C3H5AgOS2 (P21/c) by r2SCAN+rVV10 => bulk modulus 15 GPa
Nb1 O7 Sn2 Ta1 (Cm), uniaxially strained by +2% along [001] by DD-RSH-CAM => calculated smallest direct gap 3.318 eV
In1 Zn1 Zr6 (Pm-3) by r2SCAN => plasma frequency 2.78 eV, rms Fermi velocity 4.07 ×10⁵ m/s, resistivity times mean free path 28.7 ×10⁻¹⁶ Ω m²
Ge48S47Se5 glass by r2SCAN+rVV10 (remark: a learned potential made the glass) => harmonic heat capacity (500 K) 0.448 J/(g K), harmonic heat capacity (600 K) 0.452 J/(g K)
Cl8 Na2 Ti3 (C2/m) by r2SCAN+U => bulk modulus 25 GPa
Bi1 O6 Pb1 Pu1 (P-31c) by r2SCAN => nearest neighbours (Pu–O) 2.01 Å, nearest neighbours (Bi–O) 2.35 Å, nearest neighbours (Pb–O) 2.55 Å
Eu1 Na1 P2 S6 (P-1) by r2SCAN => plasma frequency 0.55 eV, rms Fermi velocity 0.66 ×10⁵ m/s, resistivity times mean free path 127 ×10⁻¹⁶ Ω m², lowest plasma frequency 0.35 eV, highest plasma frequency 0.74 eV, resistivity times mean free path along best axis 78.3 ×10⁻¹⁶ Ω m²
strontium orthogermanate (Fddd), uniaxially strained by -0.8% along [100] by HSE06 => calculated band gap 5.22 eV
BiSiSe3 (R-3) by r2SCAN+rVV10 => net magnetic moment 0.00 μB per atom
niobium oxytrichloride (P-421m) by r2SCAN and r2SCAN+rVV10 (remark: signs depend on the cell's orientation) => electrons' part of the Pockels coefficient (r63) -0.07 pm/V, electrons' part of the Pockels coefficient (r41) -0.07 pm/V
Mo1 Ti2 (C2/m) by r2SCAN => wavelength (dip in reflectance) 550 nm, reflectance (dip in reflectance) 52 %
Ag1 Fe2 Ni3 (P4/mmm) by r2SCAN (remark: doubtful: it relaxed to a cell whose proportions differ from the given one's by over 8%) => elastic constant C13 157.9 GPa, elastic constant C33 199.6 GPa, elastic constant C44 86.80 GPa, largest spin moment on one atom 3.137 μB, Poisson's ratio (Hill average) 0.357, longitudinal speed of sound in a polycrystal 5.063 km/s